DFT results

crystal; space group; case; functional; remark; result; measured
Cs2SCl4; I4/mmm; -; r²SCAN+rVV10; -; E_f -1.4 eV/atom; -
rhombohedral ordered CdSe0.2S0.8; R3m; indium at the cadmium position, 3a site at x = 0, y = 0, z = 0, growth conditions giving the lowest defect formation energy; r²SCAN+rVV10 with HSE06 band edges; further charges may be stable; energy of defect formation with the Fermi level at the gap centre -0.52 eV; -
L12 MnPt3; Pm-3m; -; DFT-HSE06; -; "density of electronic states g(E) within roughly 0.2 eV on either side of the Fermi level 0.455 states/eV per atom; spin polarization near EF 13.01 %; largest atomic spin magnetic moment 4.351 μ_B"; ordered moment 3.6 μB (Cu3Au type, for Mn, 77 K, neutron diffraction and magnetization)
Sr2GeS8O28; P21/c; -; DFT-r2SCAN; -; "C44 18.6 GPa; C55 15.3 GPa; C66 13.3 GPa; C15 -4.1 GPa; C25 -3.4 GPa; C35 -3.4 GPa"; -
monoclinic BaSbO3; C2/m; -; DFT-PBEsol; doubtful: the cell is unstable against strain in DFT; bulk modulus B 139 GPa; -
orthorhombic MgCd2Se2S; Cmc21; 300 K; r²SCAN+rVV10; -; "median mean free path of heat-carrying phonons 150 nm; median vg (heat carriers) 1.7 km/s; τ_median of heat-conducting phonons 76 ps"; -
rhombohedral MnAl2HfO6; R3; -; DFT-HSE06; not the ground state; theoretical energy gap 4.9 eV; -
monoclinic AgAl3O5; C2/m; -; DFT-r2SCAN; -; V/N 10 Å³/atom; -